First-principles data

According to HSE06, W3Ni2 (C2/m) has a lowest optical phonon at the zone centre (negative if imaginary) of 93.45 cm⁻¹.

According to r2SCAN+U, CsRbNpBr6 (P-31c) has an energy above hull of 50 meV/atom and a density of 3.92 g/cm³.

At the r2SCAN+rVV10 level, C16H14N2O3 (P-1) shows a mean Bader charge (C) of 0.30 e, a mean Bader charge (H) of 0.10 e, a mean Bader charge (O) of -1.21 e and a mean Bader charge (N) of -1.33 e.

According to r²SCAN, Mn2K3O8 (C2/m) has a mean field temperature of 119 K, a Curie Weiss temperature of 119 K and a magnon bandwidth of 207 meV.

At the r2SCAN+rVV10 level, C13H18BrNO2 (P-1) shows an elastic constant (C24) of -0.9 GPa, an elastic constant (C25) of -1.7 GPa, an elastic constant (C26) of -1.4 GPa, an elastic constant (C34) of -0.6 GPa, an elastic constant (C35) of 8.6 GPa and an elastic constant (C36) of 2.2 GPa.

At the r²SCAN level, a Si dopant on a P site in K2P2O5F2 (C2/c) (1/8 substitution) shows a net spin moment of the cell of 1 μB and a largest spin moment on one atom of 0.426 μB.

At the r2SCAN+rVV10 level, Rb2CsCl3 (P-3m1) shows an energy above hull of 19 meV/atom, a cohesive energy of 3.35 eV/atom and a density of 3.06 g/cm³.

At the r²SCAN level, KAlAs2O7 (P-1) shows a highest polar longitudinal frequency of 1000 cm-1.

According to r²SCAN, Y6C2PSe3 (C2/m) has a reflectance (450 nm) of 28 %, a reflectance (550 nm) of 30 %, a reflectance (633 nm) of 30 % and a reflectance (650 nm) of 30 %.

At the rigid-ion Morse (force field) level, MgZnO2 (R3m) (at 2 GPa) shows a volume of 11.7 Å³ per atom.

At the r²SCAN level, lithium borocarbide (LiBC) (P-6m2) (non-spin-polarized) shows a formation energy of -0.43 eV per atom.

At the r²SCAN level, SnInAu2Sr (Imm2) shows a lowest optical phonon at the zone centre (negative if imaginary) of 22.19 cm⁻¹.

At the SevenNet-l3i5 (machine-learned potential) level, a B dopant on a N site in ZnLa3N (R-3c) (1/6 substitution) shows a substitution energy of 3.55 eV.

At the r²SCAN level, Ga2NbZr2 (P4/mbm) shows a shear modulus of 83.7 GPa, a Young's modulus of 206 GPa, a Poisson ratio of 0.23, a density of 7.28 g/cm³, a hydrostatic bulk modulus of 127 GPa and a universal anisotropy index of 0.34.

According to r²SCAN, ZnV2O6 (P-1) (at 300 K) has a lattice thermal conductivity (a) of 3.2 W/(m K), a lattice thermal conductivity (b) of 3.2 W/(m K) and a lattice thermal conductivity (c) of 3.5 W/(m K).

According to r²SCAN, Ca2BaSi2 (P21/m) has a permittivity at 633 nm (ε1) of 13 and a permittivity at 633 nm (ε2) of 13.